Calculations on HfTiO4 in P2/c with MACE-MPA-0 (machine-learned potential) yield a volume of the conventional unit cell of 155.9 Å³ and a number of atoms in the cell of 12.
Calculations on Y3In3UTe8 in No. 166 with r²SCAN+rVV10 yield a volume of the conventional unit cell (hexagonal axes, Z = 3) of 1577 Å³ and a volume per atom of 35.05 Å³.
Calculations on CsCl-type RhIn in Pm-3m with WC yield a volume of the conventional unit cell of 32.79 Å³ and a number of formula units Z of 1.
With PBEsol, we obtain for In3AlN4 in No. 47 a volume of the conventional unit cell of 94.85 Å³, a number of atoms in the cell of 8 and a volume per atom of 11.86 Å³.
With TM, we obtain for W2MoAl in P42/mmc a volume of the conventional unit cell (8 atoms) of 122.0 Å³ and a volume per atom of 15.24 Å³.
Calculations on CdZnS2 in No. 156 with PBE yield a volume of the conventional unit cell of 91.85 Å³ and a number of formula units Z of 1.
With PBE, we obtain for HgZn in No. 166 a volume of the conventional unit cell (hexagonal axes, 6 atoms) of 127.5 Å³.
Calculations on Ba2TiHfO6 in No. 225 with SevenNet-l3i5 (machine-learned potential) yield a volume of the conventional unit cell of 558.2 Å³, a number of atoms in the cell of 40 and a volume per atom of 13.96 Å³.
With r²SCAN, we obtain for BaIr2As2 in No. 139 a volume of the conventional unit cell of 215.0 Å³ and a number of atoms in the cell of 10.
With r²SCAN, we obtain for Pb2ZnSnTe4 in No. 10 a volume of the conventional unit cell of 249.7 Å³, a number of formula units Z of 1 and a volume per atom of 31.21 Å³.
With HSE06+D3, we obtain for H3SeBr in No. 160 a volume of the conventional unit cell (hexagonal axes) of 255.3 Å³ and a number of atoms in the cell of 15.
With PET-OMat-S (machine-learned potential), we obtain for NaCl-type zinc selenide a volume of the conventional unit cell of 155.8 Å³, a number of atoms in the cell of 8 and a volume per atom of 19.47 Å³.
With r²SCAN, we obtain for YHf2Co2 in I4/mmm a volume of the conventional unit cell (10 atoms) of 190.2 Å³ and a volume per atom of 19.02 Å³.
With PET-MAD-S 1.6 (machine-learned potential), we obtain for LiInSe2 in P3m1 a volume of the conventional unit cell (4 atoms) of 105.1 Å³ and a volume per atom of 26.28 Å³.
Calculations on Ag2CuAsS4 in I-4 with revPBE0 yield a volume of the conventional unit cell of 348.8 Å³ and a number of formula units Z of 2.
Calculations on FeCoNi2 in I4/mmm with r²SCAN yield a volume of the conventional unit cell (Z = 2) of 86.96 Å³.
With r²SCAN+rVV10, we obtain for Mg(NH2)Br in No. 20 a volume of the conventional unit cell of 351.4 Å³ and a number of atoms in the cell of 20.
With r²SCAN+D4, we obtain for Ca3BAsO3 in No. 194 a volume of the conventional unit cell of 267.6 Å³ and a number of formula units Z of 2.
With SevenNet-l3i5 (machine-learned potential), we obtain for Mg3Zn2Se5 in No. 119 a volume of the conventional unit cell of 513.8 Å³, a number of formula units Z of 2 and a volume per atom of 25.69 Å³.
With r²SCAN, we obtain for Ac2AgIn in No. 225 a volume of the conventional unit cell (Z = 4) of 531.2 Å³.
Calculations on Rb2FeF4 in No. 139 with PBEsol yield a volume of the conventional unit cell (Z = 2) of 239.0 Å³ and a volume per atom of 17.07 Å³.
With SevenNet-0 (machine-learned potential), we obtain for ScAlN2 in No. 156 a volume of the conventional unit cell of 100.0 Å³ and a number of formula units Z of 2.
With PET-OMat-S (machine-learned potential), we obtain for CaAl2As2 in No. 194 a volume of the conventional unit cell of 237.0 Å³ and a number of atoms in the cell of 10.
With HSE06, we obtain for Cu2ZnSiSSe3 in No. 8 a volume of the conventional unit cell (Z = 2) of 330.2 Å³.